compound; symmetry; case; functional; result; experiment
thortveitite-type yttrium disilicate; -; -; HSE06+BSE; "binding energy of the lowest direct exciton 0.860 eV; refractive index at 589 nm with excitons 1.801"; Y2Si2O7 (phase not stated): refractive index = 1.731 (at 589 nm, least principal value)
CsLi2BiBr6; R-3; -; HSE06+BSE; "binding energy of the lowest direct exciton 0.923 eV; energy of the lowest bright exciton 3.556 eV; refractive index at 589 nm with excitons 2.080"; -
I2 S1 Sr2; P-3m1; -; HSE06+BSE; "binding energy of the lowest direct exciton 0.496 eV; energy of the lowest bright exciton 3.894 eV; onset of strong absorption (10 per μm) 3.764 eV; reflectance at 589 nm 14.96 %; refractive index at 589 nm 2.261"; -
Al1 B2 N3; Cm; at 8 GPa; HSE06+BSE; "binding energy of the lowest direct exciton 0.356 eV; energy of the lowest bright exciton 4.202 eV; refractive index at 589 nm with excitons 2.308"; -
R-niobium pentoxide; -; +1% uniaxial strain along [010]; G0W0+BSE; "binding energy of the lowest direct exciton 1.036 eV; refractive index at 589 nm with excitons 2.255"; unstrained Nb2O5 (B, C2/c): refractive index = 2.64 (at 632.8 nm)
Ba1 C2 N2 Se2; C2/c; -; G0W0+BSE; "binding energy of the lowest direct exciton 1.692 eV; energy of the lowest bright exciton 5.231 eV; refractive index at 589 nm with excitons 1.879"; -
InSbF6; C2/m; +0.75% shear strain between [100] and [010]; HSE06+BSE; "binding energy of the lowest direct exciton 0.963 eV; energy of the lowest bright exciton 3.932 eV; refractive index at 589 nm with excitons 1.838"; -
KO; Cmce; -1.5% uniaxial strain along [100]; HSE06+BSE; "binding energy of the lowest direct exciton 2.598 eV; energy of the lowest bright exciton 3.190 eV"; -
Li1 O4 V1 Zn1; Cmcm; at 5 GPa; HSE06+BSE; "binding energy of the lowest direct exciton 0.999 eV; energy of the lowest bright exciton 3.842 eV; refractive index at 589 nm with excitons 2.167"; -
K3 Nb2 O8 Y1; P-3m1; -; HSE06+BSE; "binding energy of the lowest direct exciton 1.705 eV; energy of the lowest bright exciton 4.367 eV; refractive index at 589 nm with excitons 1.877"; -
γ-SeO2; Pmc21; -; HSE06+BSE; "binding energy of the lowest direct exciton 1.009 eV; energy of the lowest bright exciton 4.259 eV; refractive index at 589 nm with excitons 2.206"; SeO2 (P42/mbc): refractive index = 1.76 (at 589 nm)
Al2 B2 In1 N5; Imm2; -; HSE06+BSE; "binding energy of the lowest direct exciton 0.420 eV; energy of the lowest bright exciton 2.967 eV; refractive index at 589 nm with excitons 2.341"; -